r²SCAN predicts that Sc₂HfIr₉ in #123 has a worst-axis ρ0λ of 7.92 ×10⁻¹⁶ Ω m².
r²SCAN predicts that FeCo14Ge in P4/mmm has a worst-axis ρ0λ of 12.3 ×10⁻¹⁶ Ω m² and a spin polarisation of the current of 66 %.
r²SCAN gives ScTi₅C₆ in #12 a worst-axis ρ0λ of 16.4 ×10⁻¹⁶ Ω m².
r²SCAN predicts that NbVW4Mo2 in P-4m2 has a worst-axis ρ0λ of 9.54 ×10⁻¹⁶ Ω m².
r²SCAN gives Y3AgAu2Zn2In in Amm2 a worst-axis ρ0λ of 34.5 ×10⁻¹⁶ Ω m².
r²SCAN predicts that CoZnSb in #62 has a worst-axis ρ0λ of 48.5 ×10⁻¹⁶ Ω m².
r²SCAN gives NiSbAs in #31 a worst-axis ρ0λ of 19.0 ×10⁻¹⁶ Ω m².
r²SCAN gives Sr₂Pt₅Ge₄ in #69 a worst-axis ρ0λ of 29.9 ×10⁻¹⁶ Ω m².